At the DFT (PBEsol) level, RuLa2Ba [Pmmn, No. 59] shows a formation energy of -0.1 eV/atom.